First-principles data

Compound, Symmetry, System, Method, Result
TiNbVW, F-43m, pressurized to 3 GPa, DFT (PBEsol), lowest ω_opt(Γ) (< 0 if imaginary) 171.9 cm⁻¹
ZrPd5Zn, P4/mmm, -, DFT (PBEsol), lowest ω_opt(Γ) (< 0 if imaginary) 101.6 cm⁻¹
InLaAu2Zn2, C2/m, -, SevenNet-l3i5 (machine-learned potential), lowest ω_opt(Γ) (< 0 if imaginary) 27.49 cm⁻¹
NiAu2CuSn2, Immm, +1.5% uniaxial strain along [001], PET-OMat-S (machine-learned potential), lowest ω_opt(Γ) (< 0 if imaginary) 49.25 cm⁻¹
B1 PbS, -, -1% isotropic strain within the (111) plane, WC, lowest ω_opt(Γ) (< 0 if imaginary) 89.05 cm⁻¹
Mg3GaN, Pm-3m, -, AM05, lowest ω_opt(Γ) (< 0 if imaginary) 154.7 cm⁻¹
AgNaSn2Cl6, R3, -, DFT (r2SCAN), lowest ω_opt(Γ) (< 0 if imaginary) 39.40 cm⁻¹
GaAl3N3P, Amm2, -, vdW-DF2, lowest ω_opt(Γ) (< 0 if imaginary) 118.5 cm⁻¹
Mg2HgBe2S5, I-4m2, pressurized to 1.5 GPa, DFT (PBEsol), "lowest ω_opt(Γ) (< 0 if imaginary) 37.12 cm⁻¹; average ε_∞ 5.529; n_avg (long-wavelength limit, mean over directions) 2.351; linear birefringence (e-ray index minus o-ray index) -0.024"
alpha-Mg2C3, -, -1.2% isotropic strain within the (001) plane, DFT (r2SCAN), "lowest ω_opt(Γ) (< 0 if imaginary) 108.3 cm⁻¹; average ε_∞ 5.160; n_avg (long-wavelength limit, mean over directions) 2.272"
LuCoIrGe2, I-4m2, -, DFT (r2SCAN), lowest ω_opt(Γ) (< 0 if imaginary) 92.22 cm⁻¹
MgZn5S2Te4, P3m1, -, MACE-MPA-0 (machine-learned potential), lowest ω_opt(Γ) (< 0 if imaginary) 23.48 cm⁻¹
ScGa2, Cmcm, -, PET-OMAD-S (machine-learned potential), lowest ω_opt(Γ) (< 0 if imaginary) 62.64 cm⁻¹
Sr2AgGa, Fm-3m, -, MACE-MPA-0 (machine-learned potential), lowest ω_opt(Γ) (< 0 if imaginary) 44.24 cm⁻¹
YIrSi3, I4mm, -, rev-vdW-DF2, lowest ω_opt(Γ) (< 0 if imaginary) 107.9 cm⁻¹
Hg4SeTe3, P3m1, -, MACE-MPA-0 (machine-learned potential), lowest ω_opt(Γ) (< 0 if imaginary) 19.93 cm⁻¹